Simulation summary

| Crystal | Space group | Case | Functional | Remark | Result |
|---|---|---|---|---|---|
| Pb(OH)I | Pnma | - | DFT-r2SCAN | - | Pb-projected mean phonon frequency 63 cm-1; O-projected mean phonon frequency 347 cm-1; H-projected mean phonon frequency 1588 cm-1; I-projected mean phonon frequency 62 cm-1 |
| hexagonal AsClTe | P63mc, hexagonal | uniaxial strain ε = -1.2% along [1-100] | r2SCAN+D3(BJ) | - | wavenumber of the lowest-lying optical phonon at the Brillouin zone centre (negative if imaginary) 24.38 cm-1 |
| Br2CoO3Sb2 | - | Pb_Sb center in a sheet, x_Pb = 25% | PBEsol+U | not the ground state; doubtful | E_vac − E_CBM 5.56 eV |
| Mg3Y3PtAuAl | P-6 | - | DFT-HSE06 | - | theoretical bandgap 0.00 eV |
| cubic IrMnTiZn | F-43m, cubic | - | mBEEF | - | electronic DOS in a window of about ±0.2 eV centered on the Fermi energy 0.607 states/eV per atom; average band velocity magnitude at E_F 3.168 10⁵ m/s; spin polarisation near the Fermi level -15.53 %; largest atomic spin magnetic moment 3.908 μ_B |
| monoclinic ordered Cd0.5Hg0.25Mg0.25S0.25Se0.75 | Pm, monoclinic | - | DFT-HSE06 | - | volume 27.5 Å³/atom |
| monoclinic BaFe2GeN2 | P21/m, monoclinic | - | DFT-r2SCAN | - | electric field gradient (EFG) V_zz at germanium nuclei 9.46 ×10²¹ V/m²; EFG asymmetry (Ge) 0.96; Ge quadrupolar coupling magnitude 44.8 MHz; Ge NQR frequency ν_NQR (highest line) 6.87 MHz |
| orthorhombic Au2In3Sr3 | Cmcm, orthorhombic | - | DFT-r2SCAN | - | mean Bader basin volume V_Bader of Sr 21.3 Å^3; mean Bader basin volume V_Bader of Au 33.7 Å^3; mean Bader basin volume V_Bader of In 33.0 Å^3 |